Task: estimate the r2SCAN result for Mg₂Pt₃Ga₂ (R3̄m).
Answer: field gradient Vzz (Mg) -1.42 ×10²¹ V/m², field gradient's asymmetry (Mg) 0.00, quadrupole coupling size (Mg) 6.85 MHz, highest NQR line (Mg) 2.06 MHz, field gradient Vzz (Ga) 7.84 ×10²¹ V/m² and field gradient's asymmetry (Ga) 0.00

Q: What does r2SCAN+rVV10 give for Ba₂Bi₂O₂Se₃ (C2/m) (temperature: 300 K)?
A: The median speed (heat carriers along the worst direction) is 1.0 km/s and the median lifetime (heat carriers along the worst direction) is 12 ps.

Task: estimate the r2SCAN+rVV10 result for SnO (Pmn21).
Answer: mean on site force constant (Sn) 184 N/m and mean on site force constant (O) 155 N/m

Task: estimate the r2SCAN+rVV10 result for La₄ThP₅ (I4/m).
Answer: states at the Fermi level 0.22 per eV per atom

Task: estimate the r2SCAN+rVV10 result for trigonal Ta₂C(0001)/trigonal La₂O₃(0001) (remark: this method failed a lab check: work of separation).
Answer: work of separation 1.88 J/m²

Q: What does r2SCAN+rVV10 give for Zr substituting for V (site 2 of 3) in Ba5V5O14 (P-3m1) (1 in 5)?
A: The density of states within about 0.4 eV of the Fermi level is 0.287 states/eV per atom, the spin polarisation near the Fermi level is 95.46 %, the net spin moment of the cell is 6 μB and the largest spin moment on one atom is 1.757 μB.

Task: estimate the r2SCAN+rVV10 result for germanium telluride (P3m1).
Answer: exfoliation energy 17.2 meV/Å², exfoliation energy 116 meV/atom and exfoliation energy from a better stacking 20.1 meV/Å²

Task: estimate the PBEsol+DMFT result for the (100) surface of Ti4CO5 (C2/m) (12.2 Å film).
Answer: largest lasting moment of a d shell in the paramagnet 0.131 μB, largest instantaneous moment of a d shell 1.388 μB and mass enhancement of the quasiparticles 1.179